crystal  space group  theory  calculated offset of the absorption onset above the band gap [eV]  direct absorption onset at α = 10 μm⁻¹ [eV]  absorption coefficient at 589 nm from direct transitions [per μm]  maximum theoretical PV efficiency for a 0.5-micrometer-thick absorber (direct absorption only) [%]
MgNiCrO(PO4)2  Pnma, No. 62  r2SCAN+U shifted to the HSE06 gap  0.26  3.05  0.00  8.0